[r2SCAN] tetragonal Ta₃HfO₈ (I4/mmm): cell volume V (Z = 2) = 248.7 Å³
[rVV10] C2H6Cl5TaS (Cmc21): unit cell volume = 1010 Å³, number of formula units Z = 4, volume per atom = 16.83 Å³
[MS1] kesterite MgCu₂SnSe₄: unit-cell volume (16 atoms) = 385.3 Å³
[r2SCAN] orthorhombic ZrFe₄As₂ (Pnnm): unit-cell volume = 197.8 Å³, number of atoms in the cell = 14
[PBE] CsCl-type CsBr (Pm-3m): unit cell volume = 84.46 Å³, number of formula units Z = 1, volume per atom = 42.23 Å³
[r2SCAN+rVV10] rhombohedral ZnGaPS (R3m): cell volume (hexagonal axes) = 237.4 Å³, number of formula units Z = 3
[r2SCAN+D3(BJ)] triclinic C₁₀H₈Br₂F₂Sb₂Pt (P1̄): cell volume V (Z = 1) = 337.1 Å³
[PET-OMat-S (machine-learned potential)] cubic AgAlSn (F4̄3m): cell volume (Z = 4) = 269.9 Å³
[PBE] rhombohedral MgLu₂ (R32): volume of the unit cell (hexagonal axes) = 494.6 Å³, number of formula units Z = 6, volume per atom = 27.48 Å³
[PBEsol] trigonal Cd₃Be₅S₄Se₄ (P3m1): volume of the unit cell (Z = 1) = 307.0 Å³, volume per atom = 19.19 Å³
[r2SCAN+U] monoclinic NaFe₂O₃ (P2₁): cell volume = 126.8 Å³, number of formula units Z = 2
[r2SCAN] Li4RhH5 (I4/mmm): volume of the unit cell (Z = 2) = 165.0 Å³
[r2SCAN] SnC7 (P-43m): volume of the conventional unit cell (Z = 1) = 64.68 Å³, volume per atom = 8.085 Å³
[r2SCAN] baddeleyite-type lutetium oxyfluoride: conventional cell volume = 159.6 Å³, number of atoms in the cell = 12
[r2SCAN+rVV10] BeInAsTe (Pmn21): unit cell volume (Z = 2) = 201.1 Å³
[PBEsol] orthorhombic Ca₂CdCuO₄ (Cmmm): cell volume V = 203.7 Å³, number of formula units Z = 2
[PBEsol] Sr2Ni2Al (Immm): conventional cell volume (Z = 2) = 223.5 Å³
[r2SCAN+rVV10] monoclinic C₇H₆HgI₂N₂ (P2₁/c): cell volume V (Z = 4) = 1053 Å³
[HISS] orthorhombic TaWMo₂Ru₂Pt₂ (Cmmm): volume of the conventional unit cell = 236.7 Å³, number of formula units Z = 2
[r2SCAN+rVV10] monoclinic LiMgCoO₃ (C2/m): unit cell volume (Z = 4) = 198.2 Å³
[PBEsol] tetragonal Ca₃NiReSe₇ (I4mm): conventional cell volume (Z = 2) = 545.9 Å³
[PBEsol] tetragonal FeNi₂ (I4/mmm): volume of the unit cell = 63.77 Å³, number of formula units Z = 2
[PBEsol] MgGaBi (F-43m): conventional cell volume (Z = 4) = 314.2 Å³
[LDA] BeSnP2 (I-42d): unit cell volume = 305.2 Å³, number of atoms in the cell = 16, volume per atom = 19.07 Å³